Q: What does HSE06 give for beta-cesium lead bromide?
A: The theoretical E_gap is 2.37 eV.